Formula; Space group; Case; Method; Remark; Shortest bond length from Sn to its first coordination sphere [Å]; Maximum distance from Sn to its first-shell neighbors [Å]; out-of-plane strain normal to (100) [%]
Sn2Sb2Te3S2; Cm, monoclinic; -1.5% biaxial strain in the (100) plane; r²SCAN; doubtful: the cell's symmetry or starting geometry may have kept it from a lower structure; 2.541; 3.552; 0.006